| formula | symmetry | system | functional | result |
|---|---|---|---|---|
| SrCu3O4 | Pm-3n | on the lattice of CaCu3O4 | r²SCAN | avg. NN distance r_NN 2.018 Å; Sr-site bond length averaged over the 8 nearest neighbours 2.404 Å |
| STa | P6₃/mmc, no. 194 | - | HSEsol | density of states within about 0.2 eV of the Fermi energy 0.462 states/eV per atom; average Fermi velocity 7.675 10⁵ m/s |
| NbO-type NW | - | - | rMS-RPBEl | computed band gap E_g 0.0 eV |
| GeNbSc | P4/nmm, no. 129 | - | OFR2 | mean atomic volume 19 Å^3/atom |